Hf2Cu3Ga (space group R-3m, No. 166) | PET-OMat-S (machine-learned potential) | cell volume per atom: 15.3 Å^3/atom
Al2PSb (space group R3m) | r2SCAN+SOC | cell volume per atom: 24.8 Å^3/atom
SrGe5Te6 (space group C2/m) | r2SCAN+rVV10+SOC | cell volume per atom: 28.4 Å^3/atom
CaY2PuN4 (space group P2/m, No. 10) | DFT-r2SCAN | cell volume per atom: 14.8 Å^3/atom
C16H17NO2 (space group P-1, No. 2) | r2SCAN+rVV10 | cell volume per atom: 8.5 Å^3/atom
Nb3As4 (space group P6_3/mmc, No. 194) | r2SCAN+rVV10 | cell volume per atom: 18.5 Å^3/atom
VMn2Co3Ge3 (space group Pnma, No. 62) | DFT-r2SCAN | cell volume per atom: 13.0 Å^3/atom
Fe2Se3 (space group Cmc2_1, No. 36) | DFT-r2SCAN | cell volume per atom: 24.5 Å^3/atom